Computed values

According to PBEsol, Nb2TaW3 [#123] has a unit-cell volume (Z = 1) of 98.86 Å³. At the PET-OMAD-S (machine-learned potential) level, AlRh6Zr [#123] shows a volume of the unit cell (Z = 1) of 113.4 Å³ and a volume per atom of 14.18 Å³.